Calculated properties

| Compound | Symmetry | experiment | Method | Result |
|---|---|---|---|---|
| Li2SiS3 | Cc | Li2SiS3 (equilibrium orthorhombic, Cmc21): density 1.97 g/cm³ (calculated from lattice parameters) | r²SCAN | volumetric mass density 1.96 g cm⁻³; signed distance to the hull of all other phases (positive above) -7 meV per atom; cohesive energy E_c 3.99 eV atom⁻¹ |
| Cs2O2 | Immm | density 4.74 g/cm³ (powder, X-ray density) | r²SCAN | volumetric mass density 4.70 g cm⁻³; signed distance to the hull of all other phases (positive above) -90 meV per atom; cohesive energy E_c 2.91 eV atom⁻¹ |
| (C2H8N)2(Br2)Br2 | C2/m | - | r²SCAN+D4 | volumetric mass density 2.19 g cm⁻³; signed distance to the hull of all other phases (positive above) 80 meV per atom |
| Sr2Mn2O5 | Fmm2 | - | r²SCAN+U | volumetric mass density 5.20 g cm⁻³; signed distance to the hull of all other phases (positive above) 117 meV per atom |
| Sc2RuIn | P4/mmm | - | r²SCAN | volumetric mass density 6.57 g cm⁻³; signed distance to the hull of all other phases (positive above) -30 meV per atom; cohesive energy E_c 4.84 eV atom⁻¹; density of states at the Fermi level 0.31 per eV per atom |
| LiIr2Ge | Fm-3m | - | r²SCAN | volumetric mass density 15.11 g cm⁻³; signed distance to the hull of all other phases (positive above) -48 meV per atom; cohesive energy E_c 5.36 eV atom⁻¹; density of states at the Fermi level 0.21 per eV per atom |
| AgHgF8 | P-1 | - | PBE | volumetric mass density 4.33 g cm⁻³; cohesive energy E_c 2.06 eV atom⁻¹ |
| TaTeBr3 | P2/c | - | r²SCAN+D4 | volumetric mass density 5.93 g cm⁻³; signed distance to the hull of all other phases (positive above) 16 meV per atom |
| Rb3YF6 | P21/c | - | r²SCAN | volumetric mass density 3.66 g cm⁻³; cohesive energy E_c 4.73 eV atom⁻¹ |
| ZrCl3 | R-3c | ZrCl3 (phase not stated): density 3 g/cm³ (291 K) | r²SCAN+D4 | volumetric mass density 3.25 g cm⁻³; signed distance to the hull of all other phases (positive above) 98 meV per atom; density of states at the Fermi level 0.24 per eV per atom |
| BaMg2Bi2 | P-3m1 | density 5.95 g/cm³ (Al2CaSi2 type, X-ray density) | r²SCAN | volumetric mass density 5.85 g cm⁻³; signed distance to the hull of all other phases (positive above) -101 meV per atom; cohesive energy E_c 2.80 eV atom⁻¹ |
| Tl2YCuTe3 | P63/mmc | - | r²SCAN+rVV10 | volumetric mass density 7.18 g cm⁻³; cohesive energy E_c 3.73 eV atom⁻¹ |
| spinel CuCr2Se4 | - | density 5.818 g/cm³ (spinel, ceramic, X-ray density) | r²SCAN+rVV10 | volumetric mass density 5.83 g cm⁻³; signed distance to the hull of all other phases (positive above) -52 meV per atom; cohesive energy E_c 3.91 eV atom⁻¹; density of states at the Fermi level 0.33 per eV per atom |
| AgMgF4 | P2/m | - | r²SCAN | volumetric mass density 4.39 g cm⁻³; signed distance to the hull of all other phases (positive above) 93 meV per atom; cohesive energy E_c 3.84 eV atom⁻¹ |
| CoFe2S4 | Fd-3m | - | PBE | volumetric mass density 4.84 g cm⁻³; signed distance to the hull of all other phases (positive above) 105 meV per atom; cohesive energy E_c 4.28 eV atom⁻¹; density of states at the Fermi level 0.68 per eV per atom |
| MnTcBr2Cl4 | C2 | - | r²SCAN+U | volumetric mass density 3.46 g cm⁻³ |